formula; space group; case; method; remark; mean electron mass [electron masses]; experiment
MgZn₂Hg₂Se₂Te₃; P1; -; DFT-LDA; -; 0.06; -
Ag₄HF₃; Pm-3m; -; DFT (PBEsol); -; 0.38; -
NdMnSbO; P4/nmm; -; r2SCAN meta-GGA; -; 2.40; -
Fr2UBr6; Fm-3m; -; r2SCAN+U; -; 10.00; -
lead cerium fluoride (Pb₂CeF₈); C2/m; -; r2SCAN+rVV10; -; 19.00; -
hexagonal chlorapatite Ca₅(PO₄)₃Cl; -; -; r2SCAN meta-GGA; -; 0.55; -
barium manganese nitride (Ba₂MnN₃); Cmce; -; r2SCAN meta-GGA; -; 1.80; -
LiAcOTe; P4/nmm; -; r2SCAN meta-GGA; -; 0.39; -
Pb₂HgS₂I₂; C2/m; -; HISS; doubtful; 0.37; -
barium zirconium titanium oxide (Ba₃ZrTi₂O₉); Amm2; at 6 GPa; r2SCAN meta-GGA; -; 0.66; -
36H-SiC; P3m1; +6.75% shear strain between [0001] and [11-20]; DFT (PBEsol); -; 0.55; unstrained SiC (phase not stated): electron mass = 0.6 m_e (mean value)
rubidium thallium zinc fluoride (Rb₃Tl₃ZnF₈); R-3m; -; r2SCAN meta-GGA; -; 2.00; -
tin molybdenum oxide (SnMoO₄); I4₁md; -; HSE06 hybrid DFT; -; 0.70; -
strontium aluminum telluride (SrAl₂Te₄); Cccm; -; r2SCAN+rVV10; -; 0.32; -
Cs2La10Co2I17; C2/m; -; r2SCAN+rVV10; -; 2.50; -
cesium lithium manganese chloride (Cs₂LiMnCl₆); C2/m; -; r2SCAN+U+rVV10; -; 4.00; -
Rb₂Mg₃SiAs₄; C222; -; r2SCAN meta-GGA; doubtful; 0.45; -
cesium copper fluoride (CsCuF₆); R-3; on the lattice of CsAuF6; HSE06 hybrid DFT; doubtful; 3.78; -
CrVO₂Br₂; Pmm2; -; r2SCAN+U+rVV10; -; 4.30; -
AcPaSi₂O₈; I-4m2; -; r2SCAN meta-GGA; -; 20.00; -
rubidium sodium magnesium arsenide (RbNaMg₂As₂); P4mm; -; DFT (PBEsol); -; 0.12; -
AgScGeS₃; Pnma; -; r2SCAN meta-GGA; -; 0.52; -
TlPdInF6; C2; -; r2SCAN meta-GGA; -; 18.00; -
Lu₄N₂S₃; C2/m; -; r2SCAN meta-GGA; -; 0.97; -
magnesium silver manganese oxide (MgAg₂MnO₄); P2/m; -; r2SCAN meta-GGA; -; 0.77; -
Pb5SnSe3Te3; P3m1; -; r2SCAN meta-GGA; doubtful; 0.18; -
lanthanum rhodate (LaRhO₃); Imma; -; r2SCAN meta-GGA; -; 1.50; -
GaVI₂Cl; Cmcm; -; r2SCAN+rVV10; -; 1.88; -
magnesium mercury zinc telluride (MgHg₂ZnTe₄); P-4m2; -0.5% uniaxial strain along [001]; r2SCAN+rVV10+SOC; -; 0.06; -
AgSbSO₂F₆; P2₁/c; -; r2SCAN meta-GGA; -; 31.00; -
Li₄Nb₄SO₇; Cm; +2.25% biaxial strain in the (001) plane; BEEF-vdW; doubtful; 1.34; -
calcium manganese nitride (Ca₄MnN₄); Pnma; -; r2SCAN meta-GGA; -; 11.00; -